crystal & symmetry & theory & result \\
\hline
Sr11Ge4N6 & P4/nbm & r2SCAN & calculated rate of change of the minimum vertical gap with the natural logarithm of volume 1.70 eV; bulk modulus 46.7 GPa \\
Na$_2$Y$_2$B$_2$TeO$_{10}$ & #14 & r2SCAN & calculated rate of change of the minimum vertical gap with the natural logarithm of volume -3.32 eV; bulk modulus 105 GPa \\
AlRuF$_6$ & #148 & r2SCAN & calculated rate of change of the minimum vertical gap with the natural logarithm of volume 0.11 eV; fractional change in magnetic moment per fractional change in volume 0.11; bulk modulus 43.9 GPa \\
Ba$_5$Ga$_6$O$_{14}$ & #36 & r2SCAN & calculated rate of change of the minimum vertical gap with the natural logarithm of volume -3.41 eV; bulk modulus 82.4 GPa \\